Simulation summary

Task: estimate the DFT-r2SCAN result for Sc3IrO6 (R-3) (at 300 K).
Answer: median free path (heat carriers) 68 nm, median speed (heat carriers) 3.2 km/s and median lifetime (heat carriers) 21 ps

Q: What does HSE06 with spin-orbit coupling where it matters, at 300 K give for AuInS2 (I-42d)?
A: The density-of-states mass of the electrons in HSE06 is 0.06 mₑ.

Q: What does r²SCAN+rVV10 with HSE06 band edges give for a TiN (100)/SrS₂ (001) Schottky contact (remark: this method failed a lab check: a barrier's change between two metals on one substrate)?
A: The electron barrier is 2.05 eV and the hole barrier is 0.330 eV.

Q: What does r²SCAN+rVV10 give for the ML InSe/Pd (100) interface?
A: The unrelaxed work of separation is 1.380 J/m², the spacing is 2.12 Å, the work function of the contact is 5.153 eV and the change of vacuum level on adding the sheet is -0.410 eV.

Task: estimate the PBEsol + SOC result for the La-Sn compound La₃Sn₇ (Cmmm).
Answer: plasma energy 3.6 eV, root mean square Fermi speed 0.46 ×10⁶ m/s, coupling weighted logarithmic mean phonon energy 9.3 meV, coupling weighted root mean square phonon energy 11 meV, lambda times mean square phonon energy 77 meV² and phonon energy below which half of lambda lies 9.4 meV

Q: What does DFT-r2SCAN give for Hf2PdZn (P4/mmm)?
A: The shear modulus is 39.4 GPa, the Young's modulus is 108 GPa, the Poisson ratio is 0.37, the density is 12.3 g/cm³, the hydrostatic bulk modulus is 142 GPa and the universal anisotropy index is 0.90.

Q: What does DFT-r2SCAN give for SrPdAl (Pnma)?
A: The colour CIELAB (L*) is 81, the colour CIELAB (a*) is -1, the colour CIELAB (b*) is 0.00 and the colour CIELAB (C*) is 1.

Q: What does r²SCAN+rVV10 give for the SeS₂ (100) surface (P1) (S-terminated, with S and S beneath, from the bulk band edges)?
A: The surface electron affinity is 4.1 eV.